Computed values

[r2SCAN+rVV10] NiAl (110)/rutile-structured SnO2 (110) interface (remark: this method failed its lab check): interface separation energy = 1.63 J m⁻², work of adhesion (capped at twice the metal surface energy) = 1.63 J m⁻², Young's contact angle = 101 °
[r2SCAN+rVV10] NiAl (110)/C40-structured TaSi2 (0001) interface: interface separation energy = 3.74 J m⁻², work of adhesion (capped at twice the metal surface energy) = 3.74 J m⁻², Young's contact angle = 29 °, interfacial separation = 2.04 Å
[r2SCAN+rVV10] P63/mmc Ti2AlN(0001) on I-4 BPO4(100) (remark: this method failed a lab check: work of separation): work of separation per unit area = 1.62 J m⁻²
[r2SCAN+rVV10] C11b TaNi2 (001)/cubic ZrRh3 (100): work of separation per unit area = 4.55 J m⁻², minimum atom–atom distance between film and substrate = 2.34 Å, work function of TaNi2 minus that of ZrRh3 = 0.405 eV
[r2SCAN+rVV10] cubic BeS (110)/cubic ZrO2 (110): work of separation per unit area = 1.87 J m⁻², minimum atom–atom distance between film and substrate = 1.59 Å, interface dipole = 2.59 eV
[r2SCAN+rVV10] P-31m SrSb2O6(10-12) on P2/c YTaO4(001): work of separation per unit area = 1.42 J m⁻², minimum atom–atom distance between film and substrate = 1.89 Å, interface dipole = -0.82 eV
[r2SCAN+rVV10] Pm-3m PbTiO3(100) on C2/c Ba2ZnO3(001): work of separation per unit area = 1.79 J m⁻², minimum atom–atom distance between film and substrate = 1.84 Å, interface dipole = 1.56 eV
[r2SCAN+rVV10] TiN (001)/anti-rutile-structured Ti2N (101) interface: interface separation energy = 2.78 J m⁻², work of adhesion (capped at twice the metal surface energy) = 2.78 J m⁻², Young's contact angle = 56.1 °, interfacial separation = 1.93 Å
[r2SCAN+rVV10] orthorhombic SiSe2 (110)/orthorhombic AgCuS (010): work of separation per unit area = 0.15 J m⁻², minimum atom–atom distance between film and substrate = 2.44 Å, interface dipole = -0.76 eV
[r2SCAN+rVV10] cubic PbF2 (111)/rhombohedral Ga2O3 (0001): work of separation per unit area = 1.17 J m⁻², minimum atom–atom distance between film and substrate = 1.91 Å, interface dipole = -0.731 eV
[r2SCAN+rVV10] L12 PaIr3 (110)/tetragonal AlInP2 (100) [zincblende (110)] (remark: this method failed a lab check: work of separation): work of separation per unit area = 3.62 J m⁻²
[r2SCAN+rVV10] cubic PbS (110)/orthorhombic AgCuS (010): work of separation per unit area = 0.395 J m⁻², minimum atom–atom distance between film and substrate = 3.08 Å, interface dipole = -0.219 eV